Q: What does r2SCAN+rVV10 give for CrW$_{2}$Te$_{2}$Se$_{4}$ (Pc, monoclinic) (at 600 K)?
A: The median heat-carrier speed in the most thermally conductive direction is 2.1 km/s and the κ-weighted median phonon lifetime for transport along the most conductive direction is 19 ps.

Q: What does r2SCAN give for Er$_{3}$CrS$_{6}$ (Pnnm, orthorhombic) (at 600 K)?
A: The median heat-carrier speed in the most thermally conductive direction is 1.8 km/s and the κ-weighted median phonon lifetime for transport along the most conductive direction is 3.3 ps.